ZnAl [No. 194] | r2SCAN | volume of the unit cell: 181.7 Å³ | number of formula units Z: 6 | volume per atom: 15.14 Å³
Rb2K2BeAs2 [R-3m] | HSE06 | unit-cell volume (hexagonal axes, Z = 3): 775.0 Å³
SrAl2TiO6 [R-3] | PBEsol | volume of the unit cell (hexagonal axes): 375.0 Å³ | number of atoms in the cell: 30 | volume per atom: 12.50 Å³
PbSi7 [Pm] | r2SCAN | cell volume V: 176.9 Å³ | number of atoms in the cell: 8
cubic potassium niobate | PET-OMat-S (machine-learned potential) | volume of the unit cell: 66.70 Å³ | number of formula units Z: 1
Sn4GeSeTe4 [No. 160] | PET-OMat-S (machine-learned potential) | volume of the conventional unit cell (hexagonal axes): 938.9 Å³ | number of formula units Z: 3 | volume per atom: 31.30 Å³
BaMgC2O6 [No. 148] | OFR2 | unit cell volume (hexagonal axes): 361.3 Å³ | number of atoms in the cell: 30
HfWSi2C4 [No. 156] | HISS | volume of the conventional unit cell: 96.82 Å³ | number of atoms in the cell: 8